tetragonal ScPt9Al2 (P4/mmm) by DFT (r2SCAN) -> plasma frequency 3.95 eV, RMS Fermi velocity 3.78 ×10⁵ m/s, λ × ρ_0 12.9 ×10⁻¹⁶ Ω m², minimum plasma energy ħω_p 3.28 eV, largest principal plasma frequency 4.24 eV, ρ_0λ along the best axis 11.3 ×10⁻¹⁶ Ω m²
Ag5Al3 (Fmm2) by DFT (r2SCAN) -> plasma frequency 6.98 eV, RMS Fermi velocity 10.1 ×10⁵ m/s, λ × ρ_0 10.7 ×10⁻¹⁶ Ω m², minimum plasma energy ħω_p 6.57 eV, largest principal plasma frequency 7.30 eV, ρ_0λ along the best axis 10.1 ×10⁻¹⁶ Ω m²